Calculated properties

[hybrid DFT (HSE06)] Mn4Co5 (I4/mmm) (remark: another spin order may be lower): magnetic moment = 23.67 μB/formula unit
[r2SCAN+U] CuGeO3 (R-3): total magnetic moment = 0.00 μB per formula unit
[DFT (r2SCAN)] Fe2PtPd3Ni2 (Pmmm) (remark: another spin order may be lower): net moment per formula unit = 9.71 μB
[r2SCAN+rVV10] NdBiOS2 (P4/nmm) (remark: 4f moments left out): magnetic moment = 0.00 μB per formula unit
[DFT (r2SCAN)] CaSc2O4 (Pnma): total spin moment per formula unit = 0.00 μB
[DFT (r2SCAN)] KPdCl3 (Cmcm): magnetic moment per formula unit = 0.00 μB
[vdW-DF2] NiSO4·H2O (C2/c) (remark: in its own antiferromagnetic order): M_tot = 0.00 μB per formula unit
[DFT (r2SCAN)] InCr4NiSe8 (F-43m) (remark: other calculations of this phase find no net moment): magnetic moment per formula unit = 13.00 μB
[DFT (r2SCAN)] Pd7ZnP2 (I4/mmm): magnetic moment = 0.00 μB/formula unit
[PBE+U] MnCo2Nb2O8 (C2/c) (remark: another spin order may be lower): net magnetic moment per f.u. = 11.00 μ_B
[DFT (r2SCAN)] NbMn4Pb (F-43m) (remark: another spin order may be lower): net magnetic moment = 13.03 μB per formula unit
[DFT (PBEsol)] Sr2HgOsO6 (Fm-3m) (remark: another spin order may be lower): total spin moment = 2.0 μB/formula unit